crystal  symmetry  theory  result
Ga2AlPAs2  Cm, #8  BLYP  unit cell volume (12 atoms) 285.3 Å³; volume per atom 23.77 Å³
MgLaAu2Zn2  P-3m1, #164  vdW-DF-C09  unit cell volume 117.3 Å³; number of atoms in the cell 6